Computed values

C13H15BrO3 [P21] / r2SCAN+rVV10 / second-order elastic constant C$_{44}$: 8.5 GPa / second-order elastic constant C$_{55}$: 6.5 GPa / second-order elastic constant C$_{66}$: 6.3 GPa / second-order elastic constant C$_{15}$: -3.1 GPa / second-order elastic constant C$_{25}$: -0.3 GPa / second-order elastic constant C$_{35}$: -7.5 GPa
Mn3Rh4Ga [I4/mmm] / DFT-r2SCAN / average Bader volume per Mn atom: 10.3 Å³ / average Bader volume per Rh atom: 17.1 Å³ / average Bader volume per Ga atom: 11.3 Å³
GdTaO$_{4}$(010) with a GaP(110) overlayer, coincidence cell 2 / r2SCAN+rVV10 with HSE06 band edges (remark: 4f levels left out) / valence band discontinuity ΔE$_{v}$ (positive if higher in the film): 3.62 eV / conduction band discontinuity ΔE$_{c}$ (positive if higher in the film): 0.226 eV
tetragonal Mn$_{5}$B$_{3}$ [I4/mcm, No. 140] / DFT-r2SCAN / free-carrier plasma energy without interband screening: 2.90 eV / lowest of the three principal unscreened plasma energies: 2.61 eV / lowest plasmon frequency: 23.62 eV / solar absorptance α$_{s}$ (opaque): 41 % / T$_{vis}$ of a 10 nm film: 19 % / spectral width of the hyperbolic regime: 0.00 eV
monoclinic TaTi$_{2}$Sc$_{3}$N$_{6}$ [C2/m, No. 12] / DFT-r2SCAN / volume: 10 Å^3/atom
orthorhombic ScCa$_{2}$O$_{3}$ [Immm, No. 71] / r2SCAN, from the optical spectrum / plasma frequency of the Drude term: 4.30 eV
Be2Ge2As3P [C2], Zn on Ge's site / the study of a defect (r2SCAN, against HSE06's band edges) / ΔH$_{f}$ of the defect at E$_{F}$ = E$_{VBM}$ + E$_{g}$/2 in its most favorable growth limit: 0.60 eV / formation energy of the defect on its preferred site (Fermi level at midgap, most favourable chemical potentials): 0.60 eV
Mg3CuS3Se [Cm] / DFT-r2SCAN / minimum optical phonon frequency ω$_{min}$ at the Γ point (imaginary modes negative): 65.84 cm^-1
C22H34Cu2I2O4S4 [C2/m] / r2SCAN+rVV10 / hole effective mass at 2 degrees from the crystallographic c direction: 14 mₑ / effective hole mass along a direction tilted 2° from the normal to the b–c plane: 47 mₑ
monoclinic C$_{4}$H$_{14}$N$_{12}$O$_{2}$ [P2$_{1}$/c, No. 14] / r2SCAN+rVV10 / number of electrons in occupied 2p states per N atom: 3.6 / occupied N 2p band center relative to the valence band maximum: -5.33 eV
tetragonal gold(I) chloride [I4$_{1}$/amd, No. 141], conduction-band electrons / HSE06 + SOC / S (900 K, doping 1e+18 cm⁻³): -420 μV/K / S (900 K, doping 1e+19 cm⁻³): -230 μV/K / S (900 K, doping 1e+20 cm⁻³): -75 μV/K
LaAu2AlGe [P4/nmm] / DFT-r2SCAN / bulk elastic modulus: 104 GPa
orthorhombic Sn$_{3}$Mg$_{4}$ [Immm, No. 71] / DFT-r2SCAN / G: 11.7 GPa / modulus of elasticity in tension: 32.4 GPa / Poisson's ratio: 0.39 / ρ: 4.62 g/cm^3 / incompressibility K: 49.3 GPa / A$_{U}$: 3.2
monoclinic Sr$_{3}$BrCl$_{5}$ [C2/m, No. 12] / r2SCAN+rVV10 shifted to the HSE06 gap / b-axis refractive index at 589 nm: 1.63 / RI at 589 nm (22° from the c axis): 1.64 / index of refraction at 44° to the a-axis for a wavelength of 589 nm: 1.66
MgBe2Te3 [Cc], interstitial Te / r2SCAN+rVV10 with HSE06 band edges / zero-phonon line for hole capture in charge state -1: 2.01 eV / relaxation energy E$_{rel}$ (hole capture, initial charge -1): 0.40 eV / E$_{em}$ (radiative h⁺ capture, initial charge -1): 1.61 eV / free-to-bound emission linewidth at room temperature (hole capture in charge state -1): 0.36 eV
orthorhombic Mn$_{2}$Mg$_{3}$O$_{8}$ [Cmce, No. 64], at T = 300 K / r2SCAN+U / lattice thermal conductivity κ$_{L}$ in the a direction: 8.9 W/m-K / LTC along the b-axis: 7.9 W/m-K / lattice thermal conductivity along the c axis: 9.7 W/m-K
rhombohedral NiBa$_{2}$Ge [R3m, No. 160] / r2SCAN+rVV10 / out-of-plane distance between a layer's outermost nuclei: 4.04 Å / strain ε of the layer when freed from the bulk: 1.8 % / layer-to-layer distance in the crystal: 8.83 Å / shortest interlayer contact: 5.20 Å
CoMn2TiO6 [R3], at 300 K / r2SCAN+U / lattice heat conductivity: 8.3 W/m-K / isotopically pure lattice thermal conductivity: 8.3 W/m-K / polycrystalline lattice thermal conductivity (100 nm grain size): 5.3 W/m-K / thermal diffusivity of the lattice: 2.7 mm²/s / isochoric heat capacity per unit volume: 3.09 MJ/(m³ K) / heat-capacity-weighted anharmonic phonon linewidth as a percentage of frequency: 1.8
Ti2W [I4/mmm] / DFT-r2SCAN / lightness (L*): 77 / a* coordinate in CIELAB color space: 3 / CIE b*: 1 / CIELAB chroma C*: 3
tetragonal Ca$_{2}$Sb [I4/mmm, No. 139], C$_{\mathrm{Sb}}$, growth conditions giving the lowest defect formation energy / r2SCAN+rVV10 with HSE06 band edges (remark: further charges may be stable) / ΔE$_{f}$(q = -1) with the Fermi energy at the VBM: 3.06 eV
Ti5In6 [C2/m], Nb substituting for Ti (site 2 of 3), 1 in 15 / DFT-r2SCAN / near-Fermi-level density of states (DOS, window half-width ≈ 0.4 eV): 0.740 states/eV per atom
cubic Co$_{5}$LiS$_{8}$ [F$\bar{4}$3m, No. 216] / DFT-HSE06 / calculated single-spin-channel band gap: 1.99 eV
Fe2Pt2Cu3 [C2/m] / DFT-r2SCAN / saturation magnetization: 0.88 T / spin polarization ratio at the Fermi level: -39 %
orthorhombic InMnCrTi$_{4}$Sb [Pmm2, No. 25], double counting: fixed, bands: pbesol, kelvin: 600 / PBEsol+DMFT at 600 K with a fixed double counting / spectral weight on magnetic ions normalised to the total at the poorer edge of the DMFT energy gap, assigned 0 if there is no gap or a broad band sets it: 0.00 %
orthorhombic Sn$_{2}$Mn$_{5}$Si [Cmmm, No. 65] / DFT-HSE06 / near-Fermi-level density of states (DOS, window half-width ≈ 0.4 eV): 0.373 states/eV per atom / spin polarization near E$_{F}$: -41.29 % / largest atomic spin magnetic moment: 3.861 μ_B
(211)-oriented orthorhombic Ti$_{2}$PoO$_{6}$ surface [Pbcn, No. 60] / DFT-r2SCAN / surface energy per unit area: 0.8 J/m²
monoclinic PbNaRb$_{3}$O$_{4}$ [P2$_{1}$/c, No. 14] / DFT-r2SCAN / electron effective mass for density of states calculations: 0.48 mₑ / effective DOS N$_{c}$ (T = 300 K): 8.4e+18 cm⁻³ / energy of the next conduction band above the lowest one: 0.88 eV / valence-band hole effective mass: 19 mₑ / m$_{h}$* (DOS): 15 mₑ / effective density of states at the valence band edge at room temperature: 1.5e+21 cm⁻³
Al2S2Se [C2/m] / HSE06+D3(BJ) / calculated energy gap: 2.9 eV
monoclinic WNb$_{3}$B$_{4}$ [Pm, No. 6] / DFT-r2SCAN / second-order elastic constant C$_{11}$: 546 GPa / second-order elastic constant C$_{12}$: 153 GPa / second-order elastic constant C$_{13}$: 165 GPa / second-order elastic constant C$_{22}$: 563 GPa / second-order elastic constant C$_{23}$: 179 GPa / second-order elastic constant C$_{33}$: 541 GPa
orthorhombic NaCN$_{4}$H$_{3}$O [Pmma, No. 51] / rev-vdW-DF2 / CBM effective mass: 2.33 mₑ
Ag3Au3In [P63/m] / DFT-r2SCAN / Ag-4d N(E$_{F}$) per eV per Ag atom: 0.048 / Au-5d N(E$_{F}$) per eV per Au atom: 0.072 / In-5s N(E$_{F}$) per eV per In atom: 0.12 / In-5p N(E$_{F}$) per eV per In atom: 0.45
orthorhombic TiInCuS$_{3}$ [Cmcm, No. 63] / DFT-r2SCAN / average Bader volume per Cu atom: 11.6 Å³ / average Bader volume per In atom: 23.9 Å³ / average Bader volume per Ti atom: 9.2 Å³ / average Bader volume per S atom: 23.6 Å³